DFT results

cubic NbCr<sub>4</sub>Sn [F-43m, no. 216] by DFT (r2SCAN) => energy above hull 272 meV/atom, cohesive energy 3.72 eV/atom, states at Fermi level 0.55 per eV per atom, unenhanced Sommerfeld coefficient 7.74 mJ/(mol K²), density 8.41 g/cm³, formation energy with spin-orbit coupling 0.215 eV/atom
Co2AlSi [P4/mmm], (110) surface, 3.8 Å film by PBEsol+DMFT => electronic heat capacity coefficient γ 22.812 mJ/(mol K²)